Simulation summary

* InAlAs (In fraction 0.875)/AlGaSb (Al fraction 0.4375) interface, (001) orientation, at the in-plane lattice constant of InAs: HSE06+SOC conduction band offset ΔEc (positive if lower in In0.875Al0.125As) 1.099 eV, valence band offset ΔEv (positive if lower in Al0.4375Ga0.5625Sb) -0.472 eV, theoretical Eg(In0.875Al0.125As) 0.487 eV, theoretical Eg(Al0.4375Ga0.5625Sb) 1.113 eV
* BaMnSe2 [#14]: r2SCAN+rVV10 formation energy from the elements -1.65 eV atom⁻¹
* TiNiB3 [Cmcm]: r2SCAN+SOC m_orb(Ni) for M ∥ b 0.006 Bohr magnetons, mL(Ni) with spins along the a direction 0.002 Bohr magnetons
* HfNbMn3Ge [#186], double counting: fixed, bands: r2scan, kelvin: 600: r2SCAN+DMFT at 600 K with a fixed double counting magnetic-ion PDOS normalized to the total DOS at the poorer DMFT gap edge (0 when the gap is absent or determined by a wide band) 0.00 %